Simulation summary

CsTeO₃F in P2₁/c by derived from HSE06, and from the study of self-trapping (r2SCAN+rVV10, with the carrier's self-interaction removed), with any spin-orbit correction → computed band gap, with any spin-orbit shift, less the depth of the self-trapped hole's level 1.88 eV